Computed values

compound  space group  method  result  experimental value
InGa<sub>6</sub>As<sub>5</sub>Bi<sub>2</sub>  Imm2  r2SCAN meta-GGA  a-axis length 4.160 angstrom; b 4.192 angstrom; unit cell dimension c 41.73 angstrom; volumetric mass density 6.050 g/cm³; average nearest-neighbor distance 2.541 angstrom; shortest As–neighbor distance in the first coordination shell 2.490 angstrom  -
spinel HgCr<sub>2</sub>S<sub>4</sub>  -  vdW-DF3-opt2  a-axis length 10.250 angstrom  a = 10.237 Å (spinel)